Task: estimate the r2SCAN+rVV10 result for tetragonal Bi2In4SnTe (I-42m).
Answer: cell volume V 590.1 Å³ and number of formula units Z 2

Q: What does optPBE-vdW give for orthorhombic AuCuSn8 (C222)?
A: The volume of the unit cell (20 atoms) is 521.2 Å³.

Task: estimate the r2SCAN+rVV10 result for PbGe3 (P-4m2).
Answer: unit cell volume (Z = 1) 107.0 Å³

Q: What does vdW-DF give for orthorhombic ordered K0.5Na0.5AuSe (Amm2)?
A: The unit cell volume (12 atoms) is 350.1 Å³ and the volume per atom is 29.18 Å³.

Q: What does HSEsol give for monoclinic Br3Cd4Cl5 (Pm)?
A: The conventional cell volume is 342.4 Å³, the number of formula units Z is 1 and the volume per atom is 28.53 Å³.

Task: estimate the r2SCAN result for tetragonal CCr4N3Ti4 (I4mm).
Answer: cell volume (24 atoms) 250.2 Å³

Q: What does r2SCAN give for CsRbNpF6 (P-31c)?
A: The unit cell volume is 447.7 Å³ and the number of formula units Z is 2.

Q: What does HSE06 give for CdGe2 (R-3m)?
A: The cell volume V (hexagonal axes) is 204.5 Å³ and the number of formula units Z is 3.

Q: What does GFN1-xTB (tight binding) give for Si3Ge5 (P-43m)?
A: The volume of the conventional unit cell is 187.4 Å³, the number of formula units Z is 1 and the volume per atom is 23.43 Å³.

Q: What does r2SCAN+U give for Li2CoFe3O6 (P1)?
A: The volume of the conventional unit cell (12 atoms) is 111.4 Å³.

Q: What does PBE give for cubic LuMgRhSn (F-43m)?
A: The conventional cell volume is 306.1 Å³ and the number of atoms in the cell is 16.

Q: What does PBEsol give for cubic Ba2O6Os (Fm-3m)?
A: The unit cell volume is 535.7 Å³ and the number of atoms in the cell is 36.

Q: What does PBEsol give for cubic ordered RbMg0.5Cd0.5F3 (Fm-3m)?
A: The volume of the conventional unit cell is 604.5 Å³, the number of atoms in the cell is 40 and the volume per atom is 15.11 Å³.

Q: What does r2SCAN+rVV10 give for monoclinic Be2Mg3Te5 (P21)?
A: The unit cell volume (Z = 2) is 571.6 Å³.

Task: estimate the r2SCAN+rVV10 result for WSnS4 (P-6m2).
Answer: volume of the unit cell 120.8 Å³, number of formula units Z 1 and volume per atom 20.13 Å³

Task: estimate the r2SCAN result for rhombohedral CaCu9Sc2 (R-3m).
Answer: unit-cell volume (hexagonal axes, Z = 3) 528.5 Å³

Q: What does SCAN+rVV10 give for tetragonal AlBW4 (I422)?
A: The cell volume V is 161.6 Å³, the number of atoms in the cell is 12 and the volume per atom is 13.47 Å³.

Q: What does r2SCAN give for V11Cu (Immm)?
A: The unit cell volume is 314.6 Å³ and the number of atoms in the cell is 24.

Q: What does PET-MAD-S 1.6 (machine-learned potential) give for tetragonal Pb3Sn (P-4m2)?
A: The unit cell volume (4 atoms) is 159.1 Å³ and the volume per atom is 39.77 Å³.

Task: estimate the r2SCAN result for tetragonal Al3Ni2V (P4/mmm).
Answer: conventional cell volume (Z = 1) 75.13 Å³ and volume per atom 12.52 Å³

Task: estimate the r2SCAN result for TaAgCu2 (I4/mmm).
Answer: volume of the conventional unit cell (8 atoms) 114.2 Å³ and volume per atom 14.27 Å³

Task: estimate the r2SCAN result for rhombohedral CHf5N4 (R-3m).
Answer: unit-cell volume (hexagonal axes, 30 atoms) 353.4 Å³ and volume per atom 11.78 Å³

Task: estimate the PBEsol result for MgSiAs2 (R-3m).
Answer: conventional cell volume (hexagonal axes, Z = 3) 224.0 Å³

Task: estimate the r2SCAN result for barylite-1O (BaBe2O7Si2).
Answer: cell volume V 267.8 Å³ and number of formula units Z 2

Task: estimate the HSE06 result for orthorhombic ordered Ga0.25Al0.75P0.5As0.5 (Cmm2).
Answer: cell volume 345.9 Å³ and number of atoms in the cell 16

Q: What does rev-vdW-DF2 give for trigonal BaBi2Mg2 (P-3m1)?
A: The cell volume (5 atoms) is 178.5 Å³.

Task: estimate the r2SCAN+rVV10 result for tetragonal HfHg5TaTe (P4/nmm).
Answer: unit cell volume (16 atoms) 391.8 Å³

Task: estimate the r2SCAN result for ZrIr2Si3 (I4/mmm).
Answer: unit-cell volume 385.9 Å³ and number of formula units Z 4

Task: estimate the MACE-MPA-0 (machine-learned potential) result for orthorhombic BaSb2SnZn (Cmc21).
Answer: cell volume (20 atoms) 635.1 Å³

Task: estimate the WC result for δ-AuSn (P63/mmc).
Answer: unit cell volume (4 atoms) 90.72 Å³

Task: estimate the r2SCAN result for γ-brass Ag5Cd8.
Answer: unit cell volume (52 atoms) 1005 Å³

Q: What does r2SCAN give for orthorhombic BMg2O5Sc (Pbam)?
A: The cell volume V is 360.0 Å³ and the number of formula units Z is 4.